DFT results

compound	symmetry	system	method	remark	static permittivity
Cu2ZnSiTeS3	Cm	-	DFT (r2SCAN)	-	10.2
sodium lithium cadmium oxide NaLiCdO2	C2/m	-	DFT (PBEsol)	doubtful	11.6
Na4Zr2Ge3O12	R-3c	-	DFT (r2SCAN)	-	12.9
Sr2AsCl	R-3m	+1% biaxial strain parallel to (0001)	DFT (r2SCAN)	-	13.4
bismuth indium sulfide BiInS3	P2_1/m	-	r2SCAN and r2SCAN+rVV10	-	35.0
Y4GeO8	Pnma	-	DFT (r2SCAN)	-	13.3
La2SiO5	P21/c	-	DFT (r2SCAN)	-	14.6
Sr4AsBiO	I4mm	-	DFT (r2SCAN)	-	19.3
lithium silver aluminum selenide LiAgAl2Se4	I-42m	-	DFT (r2SCAN)	-	7.6
BaSr2ZnSi2O8	P-3m1	-2.25% biaxial strain in the (11-20) plane, other dimensions held	DFT (PBEsol)	-	19.3
praseodymium copper iron oxide Pr2CuFeO6	P2_1/c	-	r2SCAN+U, with PBEsol+U's ε∞	-	37.4
graftonite-type Mn3(PO4)2	-	-	r2SCAN+U and HSE06	-	10.4